First-principles data

Within r2SCAN, Ba2CaIrO6 (Fm-3m) is found to have an E$_f$ of -2.4 eV per atom.
Within r2SCAN, Mo8Fe (I4/mmm) is found to have an E$_f$ of 0.1 eV per atom.
Within r2SCAN+rVV10, SrCoOS (No. 186) is found to have an E$_f$ of -1.8 eV per atom.
Zn$_2$HfO$_4$ (No. 12) was studied in HSE06, where its E$_f$ equals -2.4 eV per atom.
Within r2SCAN, calcium scandate (No. 63) is found to have an E$_f$ of -3.7 eV per atom.
Within PET-OMat-S (machine-learned potential), Hf$_2$Cu$_2$PbSiAs$_2$ (No. 115) is found to have an E$_f$ of -0.3 eV per atom.
iridium(III) sulfide (No. 60) was studied in r2SCAN, where its E$_f$ equals -0.5 eV per atom. As measured, it has a formation enthalpy of -56 kcal/mol (298 K).
2H-gallium(II) sulfide was studied in PBEsol, where its E$_f$ equals -0.7 eV per atom. In the lab, it shows a formation enthalpy of -46.4 kcal/mol (298 K, combustion calorimetry).